DFT results

Calculations on Y2Sc2InN5 (R3m) with r2SCAN+D3(BJ) yield an enthalpy of formation of -1.68 eV atom⁻¹.
With r2SCAN+rVV10, we obtain for monoclinic RbKBeBr<sub>4</sub> (#11) an enthalpy of formation of -1.69 eV atom⁻¹.
Calculations on cubic ZrTi<sub>16</sub>Fe<sub>15</sub> (#225) with DFT (r2SCAN) yield an enthalpy of formation of -0.15 eV atom⁻¹.
Calculations on monoclinic Bi<sub>2</sub>O<sub>3</sub> (#13) with r2SCAN+D4 yield an enthalpy of formation of -1.31 eV atom⁻¹. In experiments on Bi2O3 (P21/c), the formation enthalpy is -584 kJ/mol, or -1.21 eV/atom.
With DFT (r2SCAN), we obtain for HfTi2W (Fm-3m) an enthalpy of formation of 0.14 eV atom⁻¹.
With DFT (r2SCAN), we obtain for hexagonal Ta<sub>4</sub>GaC<sub>3</sub> (#194) an enthalpy of formation of -0.66 eV atom⁻¹.
With DFT (r2SCAN), we obtain for c-Zr<sub>3</sub>N<sub>4</sub> an enthalpy of formation of -1.75 eV atom⁻¹.
With DFT (r2SCAN), we obtain for rhombohedral KPuO<sub>2</sub> (#166) an enthalpy of formation of -2.72 eV atom⁻¹.
With DFT (r2SCAN), we obtain for monoclinic SrYCuS<sub>3</sub> (#11) an enthalpy of formation of -1.96 eV atom⁻¹.
With HSEsol, we obtain for wurtzite-derived Zn<sub>2</sub>PN<sub>3</sub> an enthalpy of formation of -0.58 eV atom⁻¹.
Calculations on VIrBe4 (F-43m) with DFT (PBEsol) yield an enthalpy of formation of -0.48 eV atom⁻¹.
Calculations on trigonal NiSnTeO<sub>6</sub> (#163) with r2SCAN+U yield an enthalpy of formation of -1.40 eV atom⁻¹.